## Al1 Ir3 Ru1 Ta3 (space group I4/mmm, tetragonal)
PBEsol results
unit cell volume (32 atoms): 480.7 Å³

## CsCuBr3 (space group I4/mmm)
PET-OMat-S (machine-learned potential) results
conventional cell volume: 661.0 Å³
number of formula units Z: 4